First-principles data

## bcc Ta(110)/cubic CdSe(110) stack
r²SCAN+rVV10 results
remark: this method failed a lab check: work of separation
work of separation W_sep: 2.28 J m⁻²

## P63/mmc Tl(0001) on R3m MoS2(0001)
r²SCAN+rVV10 results
remark: this method failed a lab check: work of separation
work of separation W_sep: 0.52 J m⁻²

## Rh(111) on top of ruthenium diboride-structured OsB2(210)
r²SCAN+rVV10 results
remark: this method failed its lab check
work of separation W_sep: 4.13 J m⁻²
work of adhesion (limited to the metal's work of cohesion): 4.13 J m⁻²
equilibrium wetting angle θeq: 57 deg

## cubic YP(100)/tetragonal PbTiO3(100) stack
r²SCAN+rVV10 results
remark: this method failed a lab check: work of separation
work of separation W_sep: 1.93 J m⁻²

## InSe(0001) [P63/mmc]/cubic InP(111)B stack
r²SCAN+rVV10 results
work of separation W_sep: 0.257 J m⁻²
shortest nearest-neighbour distance across the interface: 3.56 Å
interface dipole barrier: -0.155 eV

## orthorhombic Cu2GeTe3(010)/rock-salt MgO(100) stack
r²SCAN+rVV10 results
remark: this method failed a lab check: work of separation
work of separation W_sep: 0.314 J m⁻²

## cubic NaF(100)/orthorhombic MgSiN2(100) stack
r²SCAN+rVV10 results
work of separation W_sep: 0.960 J m⁻²
shortest nearest-neighbour distance across the interface: 1.73 Å
interface dipole barrier: -2.93 eV

## tetragonal BaWO4(101)/rhombohedral InSe(0001) stack
r²SCAN+rVV10 results
work of separation W_sep: 0.23 J m⁻²
shortest nearest-neighbour distance across the interface: 3.10 Å
interface dipole barrier: -0.28 eV

## hexagonal Co(0001)/trigonal B2O3(01-11) stack
r²SCAN+rVV10 results
remark: this method failed a lab check: work of separation
work of separation W_sep: 0.614 J m⁻²

## cubic YB6(111)/cubic ScB12(111) stack
r²SCAN+rVV10 results
work of separation W_sep: 3.50 J m⁻²
shortest nearest-neighbour distance across the interface: 1.69 Å
ΔΦ (YB6 relative to ScB12): -1.92 eV

## orthorhombic ScGe2(010)/orthorhombic ZrGe2(010) stack, lattice match 2
r²SCAN+rVV10 results
work of separation W_sep: 3.80 J m⁻²
shortest nearest-neighbour distance across the interface: 2.91 Å
ΔΦ (ScGe2 relative to ZrGe2): 1.46 eV

## Cu(001) on top of anti-CdI2-structured Ta2C(0001)
r²SCAN+rVV10 results
work of separation W_sep: 4.29 J m⁻²
work of adhesion (limited to the metal's work of cohesion): 4.04 J m⁻²
equilibrium wetting angle θeq: 0 deg
interfacial separation: 2.09 Å